Computed values

With PBE+D3, we obtain for alpha-W2YbKO8 a spin magnetic moment μS on the ytterbium atom of 0.85 μB.